Simulation summary

Q: What does PET-MAD-S 1.6 (machine-learned potential) give for Sc4Al2CN (space group P-3m1)?
A: The unit cell volume is 134.2 Å³ and the number of atoms in the cell is 8.

Task: estimate the PBEsol result for B3 AlSb.
Answer: unit cell volume 234.8 Å³ and number of formula units Z 4

Q: What does r2SCAN give for Na3AsF6 (space group C2/m)?
A: The conventional cell volume is 571.2 Å³, the number of formula units Z is 4 and the volume per atom is 14.28 Å³.

Q: What does r2SCAN give for wolframite-type GaTaO4?
A: The conventional cell volume (Z = 2) is 127.2 Å³ and the volume per atom is 10.60 Å³.

Q: What does MACE-MPA-0 (machine-learned potential) give for LaY3N4 (space group Pm-3m)?
A: The volume of the unit cell (8 atoms) is 127.2 Å³ and the volume per atom is 15.90 Å³.

Q: What does r2SCAN give for Ga2Si (space group P-1)?
A: The cell volume (12 atoms) is 242.2 Å³.

Task: estimate the PET-MAD-S 1.6 (machine-learned potential) result for InBGaAl2P5 (space group R3m).
Answer: unit-cell volume (hexagonal axes) 589.4 Å³ and number of formula units Z 3

Task: estimate the PBEsol result for Co2RuPdCu3 (space group Fmm2).
Answer: unit cell volume (Z = 4) 332.6 Å³ and volume per atom 11.88 Å³

Q: What does r2SCAN+D3(BJ) give for SiH2F2 (space group C2/c) (remark: doubtful)?
A: The unit cell volume (Z = 4) is 243.4 Å³.

Task: estimate the r2SCAN result for Mg2Os2O7 (space group I4122).
Answer: unit-cell volume (44 atoms) 499.4 Å³ and volume per atom 11.35 Å³

Q: What does r2SCAN+rVV10 give for NbSTe (space group Cm)?
A: The cell volume is 571.8 Å³, the number of atoms in the cell is 24 and the volume per atom is 23.83 Å³.

Task: estimate the PET-MAD-S 1.6 (machine-learned potential) result for SrMg2AsBi (space group P3m1).
Answer: volume of the conventional unit cell 142.3 Å³, number of formula units Z 1 and volume per atom 28.46 Å³